DFT results

r2SCAN+rVV10 predicts that C8H12Cl2N4Zn (P-1) has a conventional cell volume (Z = 2) of 548.1 Å³ and a volume per atom of 10.15 Å³. r²SCAN gives Cd1 Ga3 Sc2 (P3m1) a unit cell volume (6 atoms) of 112.3 Å³. r2SCAN+rVV10 gives Br1 Cr2 I1 S2 (Pmm2) a unit-cell volume of 143.5 Å³, a number of atoms in the cell of 6 and a volume per atom of 23.91 Å³. r²SCAN predicts that Ca1 Ga1 Li1 N2 (P2_1/c) has a cell volume V of 234.8 Å³ and a number of formula units Z of 4. PBE0 predicts that NaCl-type praseodymium monoarsenide has a unit cell volume (8 atoms) of 225.0 Å³. SevenNet-l3i5+D3(BJ) (machine-learned potential) predicts that Cs2CuNbSe4 (Fddd) has a volume of the conventional unit cell (Z = 8) of 2074 Å³. PBE predicts that Au2Bi (P63/mmc) has a volume of the unit cell of 134.7 Å³, a number of formula units Z of 2 and a volume per atom of 22.46 Å³. PBEsol gives Hg1 Pb1 S2 (P4/mmm) a cell volume V (8 atoms) of 187.3 Å³.